Simulation summary

formula, space group, method, result
Pd9AuZn2, #123, DFT (r2SCAN), Pd–Zn nearest-neighbor distance 2.71 Å; Pd–Pd nearest-neighbor distance 2.72 Å; Pd–Au nearest-neighbor distance 2.78 Å
BiFeO3, #99, r2SCAN+U, Fe–O nearest-neighbor distance 1.83 Å; Bi–O nearest-neighbor distance 2.30 Å
ZnCr2GeO6, #146, r2SCAN+U, Ge–O nearest-neighbor distance 1.86 Å; Zn–O nearest-neighbor distance 1.96 Å; Cr–O nearest-neighbor distance 1.97 Å
RbTl2VCl6, #148, r2SCAN+U+rVV10, V–Cl nearest-neighbor distance 2.39 Å; Rb–Cl nearest-neighbor distance 3.16 Å; Tl–Cl nearest-neighbor distance 3.18 Å
FeHP2O7, #14, r2SCAN+U, H–O nearest-neighbor distance 1.00 Å; P–O nearest-neighbor distance 1.50 Å; Fe–O nearest-neighbor distance 1.93 Å
CaFe6As4, P-6m2, DFT (r2SCAN), Fe–As nearest-neighbor distance 2.42 Å; Fe–Fe nearest-neighbor distance 2.48 Å; Ca–As nearest-neighbor distance 2.93 Å
HfVCr, #74, DFT (r2SCAN), Cr–Cr nearest-neighbor distance 2.53 Å; V–V nearest-neighbor distance 2.57 Å; Hf–V nearest-neighbor distance 2.99 Å
LaCrSi2, #63, DFT (r2SCAN), Si–Si nearest-neighbor distance 2.40 Å; Cr–Si nearest-neighbor distance 2.52 Å; La–Si nearest-neighbor distance 3.19 Å